{"formula": "monoclinic C3Cr2Ta2Ti2", "sg": "C2/m", "xc": "r2SCAN", "average distance from the Cr site to its 3 nearest neighbors [angstrom]": 2.017}